Simulation summary

r2SCAN with spin–orbit coupling run on Mg2CaN2 [P-3m1], positive charge carriers (holes) finished: Seebeck coefficient α for a doping density of 1e+18/cm³ at 600 K = 744 μV/K, Seebeck coefficient α for a doping density of 1e+19/cm³ at 600 K = 546 μV/K, Seebeck coefficient α for a doping density of 1e+20/cm³ at 600 K = 353 μV/K, Seebeck coefficient α for a doping density of 1e+21/cm³ at 600 K = 179 μV/K
r2SCAN+U run on Ba4ZrV3O12 [C2] finished: per-atom electron population of the occupied Ba(5p) states = 5.9, VBM-referenced center of mass of the occupied Ba 5p partial DOS = -12.07 eV, per-atom electron population of the occupied Zr(4d) states = 1.8, VBM-referenced center of mass of the occupied Zr 4d partial DOS = -4.61 eV, per-atom electron population of the occupied V(3d) states = 2.9, VBM-referenced center of mass of the occupied V 3d partial DOS = -3.76 eV